Computed values

Formula & Symmetry & System & Theory & Remark & Result \\
\hline
orthorhombic Rb₂AuSb & Cmcm, #63 & - & r²SCAN+rVV10 & - & magnitude of e²qQ/h at the Sb site 189 MHz; highest Sb NQR frequency 56.8 MHz \\
monoclinic Ni₁₃Co₂ & C2/m, #12 & - & PET-OMat-S (machine-learned potential) & - & bulk modulus B 199 GPa \\
tetragonal MoSi₂(001)/aragonite-type NdBO₃(101) junction & - & - & r²SCAN+rVV10 & - & shortest interatomic distance across the interface 1.72 Å; interface dipole 1.37 eV \\
trigonal caesium hexafluoroplatinate(IV) & P3̄m1, #164 & p-type transport & HSE06 + spin-orbit coupling & The holes are so heavy that they may hop rather than move in bands, which the calculation assumes & (S²σ/τ)_max at T = 300 K 0.25 ×10¹⁰ W/(m K² s); (S²σ/τ)_max at T = 600 K 0.13 ×10¹⁰ W/(m K² s); (S²σ/τ)_max at T = 900 K 0.091 ×10¹⁰ W/(m K² s) \\